{"compound": "AlAs2LiO7", "space_group": "C2, monoclinic", "method": "r2SCAN", "calculated electronic band gap E_g in the nonpolar reference state [eV]": 1.24}
{"compound": "MoF4 (molybdenum fluoride)", "space_group": "P1, triclinic", "method": "r2SCAN+U+rVV10", "calculated electronic band gap E_g in the nonpolar reference state [eV]": 3.48}